Simulation summary

With vdW-DF-C09, we obtain for MgZn5S3Te3 [P31m] a unit cell volume of 289.3 Å³ and a number of atoms in the cell of 12. With r2SCAN meta-GGA, we obtain for orthorhombic Hf₃Se [Cmcm] a cell volume V of 319.8 Å³, a number of atoms in the cell of 16 and a volume per atom of 19.99 Å³. Calculations on trigonal ZrHfO₂ [P321] with DFT (PBEsol) yield a cell volume of 148.3 Å³ and a number of formula units Z of 3. Calculations on monoclinic Sn₃Br₅F [C2/m] with r2SCAN+rVV10 yield a unit cell volume (36 atoms) of 1153 Å³. With r2SCAN meta-GGA, we obtain for hexagonal palladium(II) selenide [P6₃/mmc] a conventional cell volume of 73.57 Å³ and a number of formula units Z of 2. Calculations on tetragonal Rh₂Ir [I4/mmm] with DFT-LDA yield a cell volume V (Z = 2) of 80.94 Å³. With r2SCAN+rVV10, we obtain for monoclinic Mo₃W [C2/m] a volume of the unit cell of 124.8 Å³ and a number of formula units Z of 2. With r2SCAN meta-GGA, we obtain for orthorhombic Hg₂CdTe₃ [Cmc2₁] a unit cell volume of 850.7 Å³ and a number of formula units Z of 4. With r2SCAN meta-GGA, we obtain for K2HfZr3O9 [P21/m] a cell volume V of 456.3 Å³ and a number of formula units Z of 2. With r2SCAN+rVV10, we obtain for AgGaTeS [Cc] a conventional cell volume (Z = 4) of 405.4 Å³. With revPBE, we obtain for α-Sm [R-3m] a cell volume V (hexagonal axes, 9 atoms) of 315.6 Å³. Calculations on tetragonal CoIrGe₄ [P4/mmm] with DFT (PBEsol) yield a volume of the conventional unit cell of 95.03 Å³ and a number of formula units Z of 1. Calculations on Al3B5N8 [Imm2] with PBE+D3(BJ) yield a unit cell volume (Z = 2) of 334.4 Å³ and a volume per atom of 10.45 Å³. With SevenNet-l3i5 (machine-learned potential), we obtain for cubic silver sulfide [Pn3̄m] a unit-cell volume (Z = 2) of 161.2 Å³ and a volume per atom of 26.86 Å³. Calculations on tetragonal AlInSc₄Li₂ [P4/mmm] with DFT (PBE) yield a unit cell volume of 166.6 Å³ and a number of formula units Z of 1. Calculations on Ga3AlO6 [Cm] with SevenNet-0 (machine-learned potential) yield a unit cell volume of 211.2 Å³, a number of formula units Z of 2 and a volume per atom of 10.56 Å³.